{"compound": "GaInAu₂O₄", "space_group": "P-3m1", "method": "r2SCAN", "unit cell volume [Å³]": 106.8, "number of formula units Z": 1}
{"compound": "C₇H₆N₂", "space_group": "P2₁", "method": "HSE06+D3", "unit cell volume (30 atoms) [Å³]": 286.6}
{"compound": "Nb3MoS5Se3", "space_group": "P3m1", "method": "HSE06+D3(BJ)", "unit cell volume [Å³]": 224.1, "number of formula units Z": 1}
{"compound": "Hg₄Se₃S", "space_group": "P-43m", "method": "PBEsol", "unit cell volume [Å³]": 224.9, "number of formula units Z": 1, "volume per atom [Å³]": 28.11}
{"compound": "PbZnF₆", "space_group": "R-3", "method": "r2SCAN", "unit cell volume (hexagonal axes, Z = 3) [Å³]": 331.8}
{"compound": "Fe₃MnN₄", "space_group": "P-43m", "method": "PET-OMat-S (machine-learned potential)", "unit cell volume [Å³]": 75.74, "number of formula units Z": 1}
{"compound": "Mo₂W₂SSe₇", "space_group": "Cm", "method": "CHGNet 0.3.0+D3(BJ) (machine-learned potential)", "unit cell volume (24 atoms) [Å³]": 469.1}
{"compound": "Ga₃SbAs₂", "space_group": "P3m1", "method": "PET-OMAD-S (machine-learned potential)", "unit cell volume [Å³]": 147.6, "number of atoms in the cell": 6}
{"compound": "LuGaF6", "space_group": "R-3", "method": "SevenNet-l3i5 (machine-learned potential)", "unit cell volume (hexagonal axes) [Å³]": 380.0, "number of formula units Z": 3}
{"compound": "TiSiO4", "space_group": "C2", "method": "PBE", "unit cell volume [Å³]": 505.6, "number of atoms in the cell": 24}
{"compound": "MnScNaCl₆", "space_group": "P312", "method": "PBEsol", "unit cell volume (9 atoms) [Å³]": 217.1, "volume per atom [Å³]": 24.12}
{"compound": "HfSTe", "space_group": "F-43m", "method": "MACE-MPA-0 (machine-learned potential)", "unit cell volume (Z = 16) [Å³]": 1367}
{"compound": "NiCu₂Se₃", "space_group": "P-6m2", "method": "SevenNet-l3i5 (machine-learned potential)", "unit cell volume (Z = 2) [Å³]": 235.5}
{"compound": "Ni₂Nb", "space_group": "Cmcm", "method": "r2SCAN", "unit cell volume (12 atoms) [Å³]": 155.7}
{"compound": "Nb₂SC MAX phase", "method": "r2SCAN", "unit cell volume (8 atoms) [Å³]": 110.4}
{"compound": "MoZrW₂S₈", "space_group": "P3m1", "method": "r²SCAN+rVV10", "unit cell volume (12 atoms) [Å³]": 228.9}